Computed values

BN (No. 216), (111)-plane biaxial strain: +2%, cell clamped out of plane / HSE06@PBE / theoretical bandgap 5.76 eV [experiment: unstrained BN (zincblende, F-43m): band gap 6.3 eV (single crystal, indirect, band edge emission)]